crystal & space group & system & measured & method & remark & result \\
\hline
Nb-In compound NbIn3 & Fmmm & - & - & PBEsol+DMFT & - & linear specific heat coefficient γ 2.676 mJ/(mol K²) \\
CaZrCo2 & P4/mmm & - & - & PBEsol+DMFT & - & linear specific heat coefficient γ 13.352 mJ/(mol K²) \\
Y2Ni2Ga & Immm & -1.5% biaxial strain in the (001) plane & - & PBEsol+DMFT & - & linear specific heat coefficient γ 8.630 mJ/(mol K²) \\
In2CrO3 & P-3 & - & - & PET-OMat, harmonic, on a structure that the potential relaxed and DFT didn't & - & first phononic band gap edge ratio from a machine-learned interatomic potential (upper/lower, 1 when there is no gap) 1.03; zero-point vibrational energy (ZPVE) from a machine-learning interatomic potential 56.4 meV per atom; vibrational entropy at 298 K from a machine-learning potential 150.0 J/(mol K) \\
Sr2YMn3O8 (strontium yttrium manganese oxide) & P4/mmm & - & - & r²SCAN+U & - & phonon contribution to the entropy (T = 50 K) 17 J/(mol K); phonon contribution to the entropy (T = 100 K) 73 J/(mol K); phonon contribution to the entropy (T = 200 K) 197 J/(mol K); phonon contribution to the entropy (T = 298 K) 302 J/(mol K); phonon contribution to the entropy (T = 600 K) 522 J/(mol K); phonon contribution to the entropy (T = 1000 K) 694 J/(mol K) \\
AgScW2O8 (silver scandium tungsten oxide) & C2/c & - & - & r2SCAN meta-GGA & - & phonon contribution to the entropy (T = 50 K) 22 J/(mol K); phonon contribution to the entropy (T = 100 K) 71 J/(mol K); phonon contribution to the entropy (T = 200 K) 168 J/(mol K); phonon contribution to the entropy (T = 298 K) 250 J/(mol K); phonon contribution to the entropy (T = 600 K) 426 J/(mol K); phonon contribution to the entropy (T = 1000 K) 571 J/(mol K) \\
CuSnF6 (copper tin fluoride) & P-1 & - & - & r2SCAN meta-GGA & - & CV,m at 50 K 35.2 J/(mol K); CV,m at 100 K 85.6 J/(mol K); CV,m at 200 K 141.6 J/(mol K); CV,m at 298 K 166.4 J/(mol K); CV,m at 600 K 189.6 J/(mol K); CV,m at 1000 K 196.0 J/(mol K) \\
Pd9Ni2Se & P4/mmm & - & - & PBEsol+DMFT & - & linear specific heat coefficient γ 45.34 mJ/(mol K²) \\
gallium phosphide (GaP) & Cmc21 & - & GaP (F-43m): Grüneisen parameter = 0.76 (high-temperature value, thermal expansion), heat capacity = 44.4 J/(mol K) (298 K), standard entropy = 12.4 cal/(mol K) (298 K); GaP (zincblende, F-43m): linear thermal expansion coefficient = 5.3 10⁻⁶/K (300 K) & r2SCAN meta-GGA & - & linear CTE α_avg (300 K) 4.675 ppm/°C; Grüneisen γ(300 K) 0.691; Cp(300 K) 43.54 J/(mol K); S(298.15 K) 51.26 J/(mol K) \\
non-crystalline Te-Sb-Ga-Se (37 at.% Sb, 17 at.% Ga and 6 at.% Se, balance Te) & - & - & - & r²SCAN+rVV10 & a learned potential made the glass & vibrational entropy at 300 K 5.59 k_B per atom; vibrational zero-point energy 20.1 meV per atom \\
Rh-Co compound RhCo3 & P4/mmm & - & - & PBEsol+DMFT & - & linear specific heat coefficient γ 49.00 mJ/(mol K²) \\
Co2Al9 & - & - & - & r2SCAN meta-GGA & - & volume change relative to the constituent elements -1.75 %; formation energy (E_form) -307 kJ/mol; formation energy relative to competing phases -25 kJ/mol \\